Calculations on CsCdGaCl6 [P312] with DFT-r2SCAN yield a total (electronic + ionic) dielectric constant of 6.7.

Calculations on Ni on Zr's site in CaZr2TeO8 [Cmmm] with r2SCAN with HSE06 band edges yield a (+2/+1) double donor level above the valence band of 0.69 eV, a (+2/+1) double donor level below the conduction band of 3.25 eV, a (-1/-2) double acceptor level above the valence band of 1.90 eV and a (-1/-2) double acceptor level below the conduction band of 2.04 eV.

With DFT (LDA), we obtain for Ge_Si⁰ (next to 2 C) in orthorhombic Si₄C₃Ge [Pmc2₁] (32-atom cell, from the pure elements) (remark: doubtful: it includes the strain energy of another functional's geometry) an energy of formation of 0.52 eV.

Calculations on AcHgBi2 [P4/mmm] with r2SCAN+rVV10 yield a shear elastic modulus of 25 GPa and a Young's modulus E of 64 GPa.

Calculations on rhombohedral BaIrNiCu [R3m] with DFT-HSE06 yield a density of states within about 0.2 eV of the Fermi energy of 0.268 states/eV per atom, an average band velocity magnitude at E_F of 5.554 10⁵ m/s, a G_VRH of 31.18 GPa, a VRH Young's modulus of 83.29 GPa, an elastic stiffness c11 of 212.9 GPa and an elastic stiffness c12 of 79.35 GPa.

Calculations on orthorhombic CaV₂O₅ [Cmcm] with r2SCAN+U and HSE06 yield a total (electronic + ionic) dielectric constant of 7.0.

Calculations on Mg on In's site in AgInW2O8 [P2/c] with r2SCAN with HSE06 band edges (remark: further charges may be stable) yield a (0/-1) acceptor level above the valence band of 0.67 eV and a (0/-1) acceptor level below the conduction band of 2.85 eV.

With MACE-MPA-0 (machine-learned potential), we obtain for Mn2Co3Au3 [Pmmm] (on the lattice of Mn2Pd3Au3) a B_0 of 74 GPa.

With DFT-r2SCAN, we obtain for orthorhombic Zr₃Ni [Pnma] an imaginary part of the interband dielectric function at 3 eV of 15 and an imaginary part of the interband dielectric function at 5 eV of 8.7.

Calculations on NbZr2TiN4 [Pmm2] with DFT-HSE06 yield a mean atomic volume of 10.9 Å^3/atom.

With MACE-MPA-0 (machine-learned potential), we obtain for monoclinic Ge₆Se₅Te [C2/m] an enthalpy of formation of -0.19 eV atom⁻¹.

With DFT-r2SCAN, we obtain for CaSiTeO6 [P312] (at 600 K) a κ_L of 6.3 W/m-K, a lattice thermal conductivity without isotope scattering of 6.3 W/m-K, a lattice thermal conductivity κ_L for 100 nm grains of 4.9 W/m-K, a thermal diffusivity α (lattice only) of 2.0 mm²/s, a volumetric heat capacity at constant volume of 3.13 MJ/(m³ K) and a heat-capacity-weighted anharmonic phonon linewidth as a percentage of frequency of 2.0.